DFT results

compound; space group; functional; result
CoNbTe2; P21/c; r2SCAN+rVV10; "energy above hull (E_hull) 76 meV atom⁻¹; cohesive energy 4.57 eV/atom; Fermi-level density of states 0.47 per eV per atom; unrenormalised electronic heat capacity coefficient 4.40 mJ/(mol K²); calculated density 7.42 g/cm^3; formation energy E_f calculated with spin–orbit coupling (SOC) -0.368 eV/atom"
Y10RhCd3; P63/mmc; r²SCAN; "energy above hull (E_hull) 0.0 meV atom⁻¹; cohesive energy 3.91 eV/atom; Fermi-level density of states 0.82 per eV per atom; unrenormalised electronic heat capacity coefficient 27.0 mJ/(mol K²); calculated density 5.53 g/cm^3"
monoclinic Ta6TiC3S6; C2/m; r²SCAN; "energy above hull (E_hull) 17 meV atom⁻¹; cohesive energy 6.93 eV/atom; Fermi-level density of states 0.32 per eV per atom; unrenormalised electronic heat capacity coefficient 12.0 mJ/(mol K²); calculated density 9.10 g/cm^3; formation energy E_f calculated with spin–orbit coupling (SOC) -1.115 eV/atom"
monoclinic AlIn2Ba3; P21/c; r²SCAN; "energy above hull (E_hull) 100 meV atom⁻¹; cohesive energy 2.80 eV/atom; Fermi-level density of states 0.60 per eV per atom; unrenormalised electronic heat capacity coefficient 8.46 mJ/(mol K²); calculated density 4.71 g/cm^3"
tetragonal GaFe5Ti2B2; P4/mbm; r²SCAN; "energy above hull (E_hull) 156 meV atom⁻¹; cohesive energy 5.09 eV/atom; Fermi-level density of states 0.62 per eV per atom; unrenormalised electronic heat capacity coefficient 14.6 mJ/(mol K²); calculated density 7.18 g/cm^3"
tetragonal Rh4Er5Ge10; P4/mbm; r²SCAN; "energy above hull (E_hull) 0.0 meV atom⁻¹; Fermi-level density of states 0.34 per eV per atom; unrenormalised electronic heat capacity coefficient 15.2 mJ/(mol K²); calculated density 9.24 g/cm^3"
orthorhombic Ga4CuPtSc2; Amm2; r²SCAN; "energy above hull (E_hull) 10 meV atom⁻¹; cohesive energy 4.36 eV/atom; Fermi-level density of states 0.29 per eV per atom; unrenormalised electronic heat capacity coefficient 5.44 mJ/(mol K²); calculated density 7.97 g/cm^3; formation energy E_f calculated with spin–orbit coupling (SOC) -0.738 eV/atom"
rhombohedral Co8Mg3Y; R3m; r²SCAN; "energy above hull (E_hull) 28 meV atom⁻¹; cohesive energy 3.95 eV/atom; Fermi-level density of states 0.78 per eV per atom; unrenormalised electronic heat capacity coefficient 22.2 mJ/(mol K²); calculated density 6.30 g/cm^3"
orthorhombic AlZn3Y4; Pmmm; r²SCAN; "energy above hull (E_hull) 5 meV atom⁻¹; cohesive energy 3.47 eV/atom; Fermi-level density of states 0.74 per eV per atom; unrenormalised electronic heat capacity coefficient 13.92 mJ/(mol K²); calculated density 5.25 g/cm^3"
tetragonal La8Ge5P; I-4; r²SCAN; "energy above hull (E_hull) 13 meV atom⁻¹; cohesive energy 4.94 eV/atom; Fermi-level density of states 0.78 per eV per atom; unrenormalised electronic heat capacity coefficient 25.6 mJ/(mol K²); calculated density 6.15 g/cm^3"
orthorhombic La8S11; Cmcm; r2SCAN+rVV10; "energy above hull (E_hull) 37 meV atom⁻¹; cohesive energy 6.05 eV/atom; Fermi-level density of states 0.14 per eV per atom; unrenormalised electronic heat capacity coefficient 6.1 mJ/(mol K²); calculated density 4.78 g/cm^3"
monoclinic Au4Ca3Sr2; P21/c; r²SCAN; "energy above hull (E_hull) 0.0 meV atom⁻¹; cohesive energy 3.42 eV/atom; Fermi-level density of states 0.51 per eV per atom; unrenormalised electronic heat capacity coefficient 10.80 mJ/(mol K²); calculated density 7.17 g/cm^3; formation energy E_f calculated with spin–orbit coupling (SOC) -0.810 eV/atom"
orthorhombic NiBa2Ge3; Fmmm; r²SCAN; "energy above hull (E_hull) 38 meV atom⁻¹; cohesive energy 3.97 eV/atom; Fermi-level density of states 0.70 per eV per atom; unrenormalised electronic heat capacity coefficient 9.90 mJ/(mol K²); calculated density 5.81 g/cm^3"
triclinic Mo2Nb3Ta4; P-1; r²SCAN; "energy above hull (E_hull) 40 meV atom⁻¹; cohesive energy 7.00 eV/atom; Fermi-level density of states 1.02 per eV per atom; unrenormalised electronic heat capacity coefficient 21.60 mJ/(mol K²); calculated density 12.65 g/cm^3; formation energy E_f calculated with spin–orbit coupling (SOC) -0.069 eV/atom"
rhombohedral AuAg2PdMg4; R-3m; r²SCAN; "energy above hull (E_hull) 0.0 meV atom⁻¹; cohesive energy 2.96 eV/atom; Fermi-level density of states 0.26 per eV per atom; unrenormalised electronic heat capacity coefficient 4.80 mJ/(mol K²); calculated density 7.41 g/cm^3; formation energy E_f calculated with spin–orbit coupling (SOC) -0.452 eV/atom"
Ba2InBi3; Pnma; r2SCAN+rVV10; "energy above hull (E_hull) 20 meV atom⁻¹; cohesive energy 3.26 eV/atom; Fermi-level density of states 0.27 per eV per atom; unrenormalised electronic heat capacity coefficient 3.78 mJ/(mol K²); calculated density 7.63 g/cm^3; formation energy E_f calculated with spin–orbit coupling (SOC) -0.805 eV/atom"
monoclinic Hf3Sc2Si4; P21/c; r²SCAN; "energy above hull (E_hull) 16 meV atom⁻¹; cohesive energy 5.93 eV/atom; Fermi-level density of states 0.59 per eV per atom; unrenormalised electronic heat capacity coefficient 12.60 mJ/(mol K²); calculated density 7.43 g/cm^3; formation energy E_f calculated with spin–orbit coupling (SOC) -0.841 eV/atom"
Ta4GaP; P4/mcc; r²SCAN; "energy above hull (E_hull) 50 meV atom⁻¹; cohesive energy 6.87 eV/atom; Fermi-level density of states 0.48 per eV per atom; unrenormalised electronic heat capacity coefficient 6.72 mJ/(mol K²); calculated density 14.19 g/cm^3; formation energy E_f calculated with spin–orbit coupling (SOC) -0.543 eV/atom"
rhombohedral AuRhNi2Sc4; R-3m; r²SCAN; "energy above hull (E_hull) 33 meV atom⁻¹; cohesive energy 4.97 eV/atom; Fermi-level density of states 0.62 per eV per atom; unrenormalised electronic heat capacity coefficient 11.60 mJ/(mol K²); calculated density 7.33 g/cm^3; formation energy E_f calculated with spin–orbit coupling (SOC) -0.696 eV/atom"
hexagonal Au3Ir2Ti3; P-62m; r²SCAN; "energy above hull (E_hull) 24 meV atom⁻¹; cohesive energy 5.48 eV/atom; Fermi-level density of states 0.64 per eV per atom; unrenormalised electronic heat capacity coefficient 12.08 mJ/(mol K²); calculated density 14.25 g/cm^3; formation energy E_f calculated with spin–orbit coupling (SOC) -0.671 eV/atom"
tetragonal AuBa2Te2F2; P-4m2; r2SCAN+rVV10; "energy above hull (E_hull) 57 meV atom⁻¹; cohesive energy 4.54 eV/atom; Fermi-level density of states 0.42 per eV per atom; unrenormalised electronic heat capacity coefficient 7.00 mJ/(mol K²); calculated density 6.95 g/cm^3; formation energy E_f calculated with spin–orbit coupling (SOC) -2.401 eV/atom"
Mg2Pd3As; R-3m; r²SCAN; "energy above hull (E_hull) 77 meV atom⁻¹; cohesive energy 3.68 eV/atom; Fermi-level density of states 0.53 per eV per atom; unrenormalised electronic heat capacity coefficient 7.56 mJ/(mol K²); calculated density 7.36 g/cm^3"
tetragonal Cr4MoV5; P4/mmm; r²SCAN; "energy above hull (E_hull) 43 meV atom⁻¹; cohesive energy 4.29 eV/atom; Fermi-level density of states 0.89 per eV per atom; unrenormalised electronic heat capacity coefficient 20.9 mJ/(mol K²); calculated density 7.09 g/cm^3"
monoclinic Pd8Mn2Y; C2/m; r²SCAN; "energy above hull (E_hull) 48 meV atom⁻¹; cohesive energy 4.47 eV/atom; Fermi-level density of states 0.32 per eV per atom; unrenormalised electronic heat capacity coefficient 8.4 mJ/(mol K²); calculated density 10.03 g/cm^3"